Calculated properties

compound & symmetry & system & method & average isomer shift relative to CaSnO$_3$ or SnO$_2$ [mm/s] \\
\hline
Y$_3$Ni$_2$Sn$_3$ & Cmcm & 119Sn Mössbauer resonance & DFT-r2SCAN & 1.72 \\
BiSn3Te6 & P21/m & 119Sn Mössbauer spectrum & r²SCAN+rVV10 & 2.68 \\
Bi$_2$Sn$_4$Se$_7$ & C2/m & 119Sn Mössbauer resonance & r²SCAN+rVV10 & 3.58 \\